Simulation summary

r2SCAN+rVV10 predicts that InSnBi2 (Fm-3m) has a density of states at the Fermi level with spin-orbit coupling of 0.69 per eV per atom.